DFT results

formula; space group; case; method; E_vac − E_CBM [eV]
MoLuO4Br; P-1; (010) face, OBr termination above LuO, from the bulk band edges; DFT-HSE06; 4.25